Computed values

Calculations on hexagonal Al5B3Zr4 (P-6m2, hexagonal) with DFT (PBEsol) (remark: doubtful: the cell and its end members may not have kept one structure) yield a ΔE_mix vs. P6/mmm ZrB2 and P6/mmm ZrAl2 of 294.5 meV/atom.